Ge on La's site next to a vacancy of La in hexagonal La2O3 in P-3m1 was studied in r2SCAN (remark: the host may rearrange around Ge_La–v_La(+1); the host may rearrange around Ge_La–v_La(0); Ge_La–v_La can rearrange into a lower defect), where its transition level above valence band (+1/0) equals 0.46 eV. A native O interstitial (Oᵢ) in monoclinic Y₂O₃ in C2/m was studied in r2SCAN with HSE06 band edges (remark: further charges may be stable), where its transition level above valence band (+1/0) equals 0.31 eV, its transition level below conduction band (+1/0) equals 5.30 eV, its transition level above valence band (0/-2) equals 2.41 eV and its transition level below conduction band (0/-2) equals 3.20 eV. Within HSE06, Cd incorporated on the Zn site (CdZn) in glassy InGaZnO₄ (avg. over sites) (remark: this method failed its lab check; a learned potential made the glass) is found to have a transition level above valence band (+1/0) of 0.46 eV and a transition level below conduction band (+1/0) of 2.24 eV. Within HSE06, As incorporated on the N sublattice (AsN) in sinoite (Si₂ON₂) (remark: further charges may be stable) is found to have a transition level above valence band (+2/+1) of 0.37 eV, a transition level below conduction band (+2/+1) of 6.21 eV, a transition level above valence band (+1/0) of 0.90 eV, a transition level below conduction band (+1/0) of 5.69 eV, a transition level above valence band (0/-2) of 5.54 eV and a transition level below conduction band (0/-2) of 1.05 eV.